Simulation summary

PBEsol gives barium vanadium oxide (Ba5V4O15) (P-3m1) a Debye temperature derived from elastic moduli of 364.7 K. SevenNet-l3i5 (machine-learned potential) predicts that the Sr-Zn-Pd compound SrZnPd4 (Cmmm) has a Debye temperature derived from elastic moduli of 256.6 K.